Tl2Pt2O7 pyrochlore by r²SCAN -> E_form -0.9 eV atom⁻¹
NaLaCu2I6 (space group R-3) by PET-OMat-S (machine-learned potential) -> E_form -1.0 eV atom⁻¹
TiRh8 (space group I4/mmm) by r²SCAN -> E_form -0.3 eV atom⁻¹
C15 LaRh2 (space group Fd-3m) by vdW-DF-cx -> E_form -0.7 eV atom⁻¹
Fr3Cs2AgSbP (space group R3m) by r²SCAN -> E_form -0.4 eV atom⁻¹
Y3BiSb2 (space group Immm) by r2SCAN+rVV10 -> E_form -1.3 eV atom⁻¹
Ti6Hf2NbIn3 (space group Cmmm) by optB86b-vdW (remark: doubtful: it includes the strain energy of another functional's geometry) -> E_form -0.1 eV atom⁻¹
Ni2ZnGe (space group Fm-3m) by r²SCAN -> E_form -0.2 eV atom⁻¹
BaAg2SiSe3S (space group Cm) by PET-OMat-S+D3(BJ) (machine-learned potential) -> E_form -0.8 eV atom⁻¹
SrAgIn2Ge (space group I4mm) by HSE06 -> E_form -0.4 eV atom⁻¹
HgMn15O4F24 (space group Cm) by r2SCAN+U -> E_form -2.7 eV atom⁻¹
KScBi2O6 (space group R3) by TM -> E_form -1.8 eV atom⁻¹